Calculated properties

crystal & symmetry & system & method & doping-optimized n-type power factor at 600 K for a 10 fs scattering time [μW/(cm K²)] & p-type power factor maximised over carrier concentration at 600 K for a 10 fs scattering time [μW/(cm K²)] \\
\hline
NdN & Fm-3m, No. 225 & temperature: 600, doping: 20 & a relaxation time of 10 fs in r2SCAN with spin-orbit coupling & 18.7 & 98.8 \\
rhombohedral Sb2Te3 & - & temperature: 600, doping: 20 & a relaxation time of 10 fs in r2SCAN with spin-orbit coupling & 55.9 & 51.4 \\